First-principles data

barium thorium telluride BaThTe₄ in C2/m
functional: r2SCAN+rVV10
remark: metallic, and in good metals electrons carry most of the heat
K/G: 1.80
speed of longitudinal sound waves: 3.21 km s⁻¹
sound velocity v_T (shear mode): 1.81 km s⁻¹
mean sound velocity v_m: 2.02 km s⁻¹
Debye temp.: 183 K
minimum lattice contribution to the thermal conductivity: 0.35 W m-1 K-1